First-principles data

SOGGA11 run on zirconium titanium cobalt germanide ZrTi2Co6Ge3 in No. 71 finished: unit cell volume (Z = 2) = 324.2 Å³
DFT-PBEsol run on Ga5PAs4 in No. 119 finished: volume of the unit cell = 442.4 Å³, number of formula units Z = 2
DFT (r2SCAN) run on intermetallic MgRh4Al3 in No. 139 finished: unit cell volume = 430.6 Å³, number of formula units Z = 4
DFT (r2SCAN) run on Sc2TiB4S in No. 187 finished: volume of the conventional unit cell = 88.88 Å³, number of atoms in the cell = 8